Calculated properties

* tetragonal Sr₂Ag₂NiO₂Se₂ (I4/mmm, tetragonal), (001) surface plane, top layer half a layer of Ag, then Se, from the bulk band edges: DFT (r2SCAN) CBM depth below vacuum 4.70 eV
* smithsonite (ZnCO3) (R-3c): BLYP isotropic modulus of rigidity 42.1 GPa, E_iso 111 GPa, effective isotropic Poisson ratio 0.324, c11 204 GPa, c12 101 GPa, c13 60.2 GPa
* tetragonal ScTiO (P4/nmm, tetragonal): DFT (r2SCAN) incompressibility 148 GPa
* monoclinic Mg₄Rh₂Bi₅ (P2/m, monoclinic): DFT (r2SCAN) modulus of rigidity (G) 9.9 GPa, E 27.8 GPa, Poisson coefficient 0.40, mass density 8.43 g cm⁻³, bulk modulus B 45.0 GPa, A^U 7.6
* monoclinic Cu₂ZnSiTe₂Se₂ (C2, monoclinic): DFT (r2SCAN) incompressibility 63 GPa
* hexagonal Sc₆CrTe₂ (P6̄2m, hexagonal), Te-site Se, 1 in 6: hybrid DFT (HSE06) DOS within ~0.4 eV of EF 0.548 states/eV per atom
* tetragonal CeYCu₂O₂Te₂ (P4mm, tetragonal): DFT (r2SCAN) Y–O nearest-neighbor distance 2.27 Å, Ce–O nearest-neighbor distance 2.37 Å, Cu–Te nearest-neighbor distance 2.64 Å
* monoclinic C₁₀H₄Br₄N₂ (Cc, monoclinic), at 2 GPa: r2SCAN-L (remark: doubtful) hole effective mass (harmonic mean over directions) 9.171 m_0